HSE06 + SOC gives positive charge carriers (holes) in Sr2Zn(OH)6 (P2_1/c) an absolute Seebeck coefficient S(T = 300 K) at doping level N = 1e+18 cm⁻³ of 692 μV K⁻¹, an absolute Seebeck coefficient S(T = 300 K) at doping level N = 1e+19 cm⁻³ of 494 μV K⁻¹, an absolute Seebeck coefficient S(T = 300 K) at doping level N = 1e+20 cm⁻³ of 298 μV K⁻¹ and an absolute Seebeck coefficient S(T = 300 K) at doping level N = 1e+21 cm⁻³ of 118 μV K⁻¹. DFT-HSE06 predicts that SrCa5Te6 (C2/m) has an optical permittivity ε_opt of 5.72, an index of refraction of 2.39, a birefringence of 0.001, a R (below Eg) of 0.168 and an optical polarizability of 57.5 Å³ per formula unit. r2SCAN+U gives SrMn(PO4)2 (C2/m) a dE_g/dP of 48.6 meV/GPa, a computed derivative of the band gap with respect to ln V of -3.55 eV, a computed volume deformation potential of the minimum direct band gap of -3.51 eV, a fractional change in magnetic moment per fractional change in volume of 0.23 and a bulk modulus −V(∂P/∂V) of 73.0 GPa. DFT-HSE06 predicts that Fe(N2H5)2(SO4)2 (P-1) has an optical permittivity ε_opt of 2.55, an index of refraction of 1.60, a birefringence of 0.030, a R (below Eg) of 0.053 and an optical polarizability of 17.4 Å³ per formula unit. r2SCAN+rVV10 gives InSb3Se6 (P2_1/m) a B0 of 27 GPa. r2SCAN+rVV10 predicts that a (100)-oriented Sr2CdAs2 surface (Cmc2_1) (Sr2CdAs2-terminated, with Sr2CdAs2 beneath, from the bulk band edges) has a surface electron affinity (EA) of 3.01 eV. DFT-r2SCAN gives Ba2MgPt2In3 (Cm) a 46 component of the elastic stiffness tensor in Voigt notation of -2.0 GPa. DFT-r2SCAN predicts that V3S4 (C2/m) (at 300 K) has a κ_lat of 12 W/m·K, a lattice contribution to thermal conductivity in the isotopically pure limit of 12 W/m·K, a κ_lat (grain size 100 nm) of 7.5 W/m·K, a thermal diffusivity α (lattice only) of 5.7 mm²/s, a volumetric specific heat at constant volume of 2.19 MJ/(m³ K) and a heat-capacity-weighted anharmonic phonon linewidth as a percentage of frequency of 0.68. DFT-HSE06 gives a Mn_{Al} center in ScAlO3 perovskite (1 in 8) a computed max. energy gap near EF of 3.222 eV, a computed energy of the lowest unoccupied state relative to the highest occupied state of 3.222 eV, a total spin magnetic moment of the cell of 4 μB and a maximum local spin moment of 3.428 μB. PBEsol+DMFT at 600 K with a fixed double counting predicts that CoPd5Te4 (C2) (double counting: fixed, bands: pbesol, kelvin: 600) has a proportion of states on the magnetic ions at the poorer edge of the DMFT band gap, defined as 0 if the gap is absent or set by a broad band of 0.00 %. DFT-r2SCAN gives Pb2MgIrO6 (P2_1/c) a N(EF) with SOC of 0.11 per eV per atom. DFT-r2SCAN gives TaVNi14 (P4/mmm) a N(EF) of 0.84 per eV per atom. AMSET without the carriers' screening of phonons (r2SCAN's bands fitted to HSE06's, with spin-orbit coupling) predicts that In2GaAlSiTe4 (P1) (temperature: 600, bands: hse06, carriers: electrons, doping: 19) has a polar optical phonon (POP) fraction of intrinsic electron scattering at 600 K of 82 %, an electron POP scattering rate at 600 K (undoped crystal) of 61.1 per ps, an electrical conductivity at an electron concentration of 10¹⁹ cm⁻³ and 600 K (AMSET) of 84 S/cm and an AMSET-predicted Seebeck coefficient α at 600 K for 10¹⁹ cm⁻³ electron doping of -414 μV K⁻¹. DFT-r2SCAN gives Ca3MgAg (P2_1/m) a ρλ product along the least favorable axis of 26.9 ×10⁻¹⁶ Ω m². DFT-r2SCAN predicts that PrBi2O4Cl (P4/mmm) has a rigidity modulus of 33.1 GPa, a Young's modulus E of 86.1 GPa, a transverse contraction ratio of 0.30, a D_calc of 7.72 g/cm3, a bulk modulus −V(∂P/∂V) of 65.4 GPa and a universal anisotropy index (5G_V/GR + KV/KR − 6) of 2.9. DFT-r2SCAN gives LiSr3As2H (Pnma) a Froehlich coupling parameter of the electron polaron of 1.92 and an electron polaron binding energy of 58 meV. DFT-r2SCAN gives Cu4Au3Zn2 (P-1) a Cu 3d partial density of states at the Fermi level per eV per Cu atom of 0.093, an Au 5d partial density of states at the Fermi level per eV per Au atom of 0.070 and a Zn 3d partial density of states at the Fermi level per eV per Zn atom of 0.007. DFT-PBEsol predicts that WRu (Pmma) has a lowest zone-centre optic mode frequency (negative when imaginary) of 62.55 cm^-1. DFT-r2SCAN predicts that CaAuSi3 (I4mm) (remark: doubtful) has an ωp ∥ c of 2.967 eV and a product of resistivity and electron mean free path along the c direction of 41.33 10⁻¹⁶ Ω m². DFT-PBEsol predicts that MgS2 (Pa-3) has a lowest zone-centre optic mode frequency (negative when imaginary) of 113.4 cm^-1, an average high-frequency dielectric constant of 5.882, a mean long-wavelength refractive index of 2.425 and a birefringence (ne − no) of 0.000. DFT-HSE06 predicts that a Ti_{Hf} center in a-La0.1818Hf0.1818O0.6364 (mean over sites) (remark: this method missed its lab check; a learned potential made the glass; only 1 of 6 sites gave a value) has a vertical CTL (0 → +1) vs. VBM of -0.25 eV and an E_CBM − ε_vert(0→+1) of 5.61 eV. DFT-HSE06 predicts that Sr2MoO5 (C2/m) has an optical permittivity ε_opt of 3.06, an index of refraction of 1.75, a birefringence of 0.043, a R (below Eg) of 0.074 and an optical polarizability of 13.4 Å³ per formula unit. As measured, Al0.8Ga0.2Sb (alloy, F-43m) has a band gap of 1.49 eV (300 K, cast ingot, p-type 8.6e17 to 2.8e18 cm-3, optical). DFT-HSE06 predicts that GaAl4Sb5 (Imm2) has a computed direct band gap of 1.81 eV, a D_calc of 4.46 g/cm3 and an energy relative to competing phases of 2 meV/atom. DFT-PBEsol predicts that LaO2 (C2/m) has a lowest zone-centre optic mode frequency (negative when imaginary) of 102.8 cm^-1, a lattice thermal conductivity (κxx + κyy + κzz)/3 at 300 K of 8.749 W/m·K and an average κL at 300 K (isotopically pure) of 8.752 W/m·K. r2SCAN+rVV10 gives Fd-3m Ti2C(100) grown on Fm-3m NbN(100) a W_sep of 4.49 J/m2, a closest atomic contact across the interface of 2.01 angstrom and a contact potential difference V_CPD of 0.69 eV. DFT-r2SCAN gives Cu2ZnGeTe2S2 (C2) (remark: signs depend on the cell's orientation) a piezoelectric matrix element d34 (strain-charge form) of -0.4 pC/N and a piezoelectric matrix element d36 (strain-charge form) of -1.1 pC/N. DFT-r2SCAN gives Ba2ZnGa4Si3 (P-4m2) a volume-normalized absorption cross section of a small nanosphere in water (400–700 nm) of 12 μm²/μm³ and a volume-normalized absorption cross section of a small nanosphere in water (700–1350 nm) of 4.1 μm²/μm³. DFT-r2SCAN predicts that double perovskite LiLa2NbO6 has a 46 component of the elastic stiffness tensor in Voigt notation of 4.3 GPa. r2SCAN+rVV10 gives Tl2AlCr2Te6 (C2/m) a mean atoms-in-molecules (AIM) basin volume for Tl of 30.8 Å^3, a mean atoms-in-molecules (AIM) basin volume for Al of 7.5 Å^3, a mean atoms-in-molecules (AIM) basin volume for Cr of 12.4 Å^3 and a mean atoms-in-molecules (AIM) basin volume for Te of 38.1 Å^3. DFT-r2SCAN gives NaLiCuOF2 (P2_1/m) a D_calc of 3.88 g/cm3, an energy relative to competing phases of 158 meV/atom and an E_coh per atom of 4.00 eV/atom. r2SCAN+rVV10 predicts that C40H24F4N2O8Rh2 (P-1) has a formation energy of -0.28 eV/atom. PBEsol+DMFT at 600 K with a fixed double counting, paramagnetic gives ZrTi2Cr3Ge3 (Amm2) (double counting: fixed, bands: pbesol, kelvin: 600) an energy gap from paramagnetic DMFT of 0.0 eV, a DMFT mass renormalization of 3.28, a DMFT Sommerfeld coefficient per mole of formula units of 146.0 mJ/(mol K²), a local magnetic moment at long times in dynamical mean-field theory of 2.00 μB and an instantaneous local moment from dynamical mean-field theory of 2.79 μB.